Simulation summary

According to r²SCAN, RhNbO4 (space group I4_1md, No. 109) has a Rh 4d PDOS per atom integrated over occupied states of 7.2, a centre of gravity of the occupied Rh 4d states with respect to the top of the valence band of -2.85 eV, a Nb 4d PDOS per atom integrated over occupied states of 2.5, a centre of gravity of the occupied Nb 4d states with respect to the top of the valence band of -5.34 eV, an O 2p PDOS per atom integrated over occupied states of 4.8 and a centre of gravity of the occupied O 2p states with respect to the top of the valence band of -4.51 eV. At the r2SCAN+U level, Ni2(SeO3)F2 (space group Pnma, No. 62) shows a Ni 3d PDOS per atom integrated over occupied states of 8.2, a centre of gravity of the occupied Ni 3d states with respect to the top of the valence band of -2.33 eV, a Se 4p PDOS per atom integrated over occupied states of 2.1, a centre of gravity of the occupied Se 4p states with respect to the top of the valence band of -4.80 eV, an O 2p PDOS per atom integrated over occupied states of 5.0 and a centre of gravity of the occupied O 2p states with respect to the top of the valence band of -2.97 eV. At the r2SCAN+rVV10 level, C10H16N2O9S3 (space group P-1, No. 2) shows a C 2p PDOS per atom integrated over occupied states of 2.8, a centre of gravity of the occupied C 2p states with respect to the top of the valence band of -4.81 eV, a H 1s PDOS per atom integrated over occupied states of 0.7, a centre of gravity of the occupied H 1s states with respect to the top of the valence band of -4.83 eV, an O 2p PDOS per atom integrated over occupied states of 4.7 and a centre of gravity of the occupied O 2p states with respect to the top of the valence band of -2.83 eV. At the r²SCAN level, RbCeVO5 (space group C2/c, No. 15) shows a Rb 4p PDOS per atom integrated over occupied states of 6.0, a centre of gravity of the occupied Rb 4p states with respect to the top of the valence band of -8.41 eV, a Ce 5d PDOS per atom integrated over occupied states of 1.4, a centre of gravity of the occupied Ce 5d states with respect to the top of the valence band of -2.57 eV, a Ce 4f PDOS per atom integrated over occupied states of 0.9 and a centre of gravity of the occupied Ce 4f states with respect to the top of the valence band of -1.13 eV. According to r2SCAN+rVV10, Rb4Sb2S5 (space group Cm) has a Rb 4p PDOS per atom integrated over occupied states of 6.0, a centre of gravity of the occupied Rb 4p states with respect to the top of the valence band of -10.47 eV, a Sb 5s PDOS per atom integrated over occupied states of 1.7, a centre of gravity of the occupied Sb 5s states with respect to the top of the valence band of -8.49 eV, a Sb 5p PDOS per atom integrated over occupied states of 2.6 and a S 3p PDOS per atom integrated over occupied states of 4.9. At the r2SCAN+rVV10 level, AgSn2SeS3 (space group R-3m, No. 166) shows an Ag 4d PDOS per atom integrated over occupied states of 9.8, a band center ε_4d − E_F of occupied Ag states of -4.35 eV, a Sn 5s PDOS per atom integrated over occupied states of 1.4, a band center ε_5s − E_F of occupied Sn states of -7.97 eV, a Sn 5p PDOS per atom integrated over occupied states of 1.9 and a Se 4p PDOS per atom integrated over occupied states of 4.5. According to r²SCAN, GeV4S8 (space group F-43m) has a Ge 4s PDOS per atom integrated over occupied states of 1.3, a centre of gravity of the occupied Ge 4s states with respect to the top of the valence band of -10.72 eV, a Ge 4p PDOS per atom integrated over occupied states of 2.1, a V 3d PDOS per atom integrated over occupied states of 3.8, a centre of gravity of the occupied V 3d states with respect to the top of the valence band of -2.03 eV and a S 3p PDOS per atom integrated over occupied states of 4.6. At the r²SCAN level, Ca5YMg4 (space group Pmmm) shows an Y 4d PDOS per atom integrated over occupied states of 2.2 and a band center ε_4d − E_F of occupied Y states of -0.64 eV. According to r²SCAN, Zr2Co2In (space group Cmmm, No. 65) has an In 5p PDOS per atom integrated over occupied states of 2.4 and a band center ε_5p − E_F of occupied In states of -2.50 eV. According to r2SCAN+rVV10, AgPtSe4 (space group Imma) has an Ag 4d PDOS per atom integrated over occupied states of 9.7, a band center ε_4d − E_F of occupied Ag states of -4.00 eV, a Pt 5d PDOS per atom integrated over occupied states of 8.4, a band center ε_5d − E_F of occupied Pt states of -4.14 eV, a Se 4p PDOS per atom integrated over occupied states of 4.3 and a band center ε_4p − E_F of occupied Se states of -3.24 eV. According to r²SCAN, TiCoIrGe (space group I-4m2) has a Ti 3d PDOS per atom integrated over occupied states of 2.9, a band center ε_3d − E_F of occupied Ti states of -3.04 eV, a Co 3d PDOS per atom integrated over occupied states of 8.0, a band center ε_3d − E_F of occupied Co states of -1.91 eV, an Ir 5d PDOS per atom integrated over occupied states of 8.0 and a band center ε_5d − E_F of occupied Ir states of -3.88 eV. According to r²SCAN, Sc7Al3 (space group Immm, No. 71) has a Sc 3d PDOS per atom integrated over occupied states of 1.8, a band center ε_3d − E_F of occupied Sc states of -1.19 eV, an Al 3p PDOS per atom integrated over occupied states of 2.8 and a band center ε_3p − E_F of occupied Al states of -1.83 eV. At the r²SCAN level, WNi14Al (space group P4/mmm, No. 123) shows a W 5d PDOS per atom integrated over occupied states of 5.0, a band center ε_5d − E_F of occupied W states of -3.83 eV, a Ni 3d PDOS per atom integrated over occupied states of 8.8, a band center ε_3d − E_F of occupied Ni states of -2.26 eV, an Al 3p PDOS per atom integrated over occupied states of 2.6 and a band center ε_3p − E_F of occupied Al states of -4.48 eV. At the r²SCAN level, TbPtGe (space group Pnma, No. 62) shows a Tb 5d PDOS per atom integrated over occupied states of 2.1, a band center ε_5d − E_F of occupied Tb states of -2.89 eV, a Pt 5d PDOS per atom integrated over occupied states of 8.9, a band center ε_5d − E_F of occupied Pt states of -3.72 eV, a Ge 4s PDOS per atom integrated over occupied states of 1.4 and a band center ε_4s − E_F of occupied Ge states of -9.10 eV. According to r²SCAN, Cu4ScTe4 (space group I-42m, No. 121) has a Cu 3d PDOS per atom integrated over occupied states of 9.8, a band center ε_3d − E_F of occupied Cu states of -2.31 eV, a Sc 3d PDOS per atom integrated over occupied states of 2.0, a band center ε_3d − E_F of occupied Sc states of -2.20 eV, a Te 5s PDOS per atom integrated over occupied states of 1.8 and a band center ε_5s − E_F of occupied Te states of -11.30 eV. At the r²SCAN level, VMnIrZn (space group F-43m, No. 216) shows a V 3d PDOS per atom integrated over occupied states of 3.9, a band center ε_3d − E_F of occupied V states of -2.46 eV, a Mn 3d PDOS per atom integrated over occupied states of 5.7, a band center ε_3d − E_F of occupied Mn states of -2.98 eV, an Ir 5d PDOS per atom integrated over occupied states of 8.2 and a band center ε_5d − E_F of occupied Ir states of -3.49 eV.